DFT results

2H-aluminum nitride, hafnium atom occupying an aluminum lattice site adjacent to a lithium atom occupying an aluminum lattice site by PBE0 => pairing energy ((Hf(Al)-Li(Al))^+ from Hf(Al)^+ + Li(Al)^0, positive means attraction) 0.44 eV, pairing energy ((Hf(Al)-Li(Al))^0 from Hf(Al)^+ + Li(Al)^-, positive means attraction) 0.84 eV, pairing energy ((Hf(Al)-Li(Al))^- from Hf(Al)^+ + Li(Al)^2-, positive means attraction) 1.37 eV